Q: What does DFT-r2SCAN give for YScIn2O6 (R3)?
A: The elastic constant C<sub>15</sub> is -6.5 GPa.

Task: estimate the DFT-r2SCAN result for MnScAlS<sub>4</sub> (Imma).
Answer: u<sub>rms</sub>(Al) along a at 298 K 0.086 Å, root-mean-square displacement of aluminum atoms along b at 298 K 0.084 Å, rms vibrational amplitude of aluminum in the c direction at 298 K 0.085 Å, u<sub>rms</sub>(S) along a at 298 K 0.089 Å, root-mean-square displacement of sulfur atoms along b at 298 K 0.088 Å and rms vibrational amplitude of sulfur in the c direction at 298 K 0.089 Å